PBEsol+DMFT gives VRuCo2 intermetallic [P4/mmm, tetragonal] an electronic heat capacity coefficient γ of 14.548 mJ/(mol K²).